Calculated properties

We ran r2SCAN on orthorhombic Sc3IrO (Cmcm, No. 63) and found that its total magnetic moment is 0.00 μB/formula unit.

When tetragonal BaLaScIrSiO3 (P4/nmm, No. 129) is calculated with r2SCAN, the total magnetic moment is 0.00 μB/formula unit.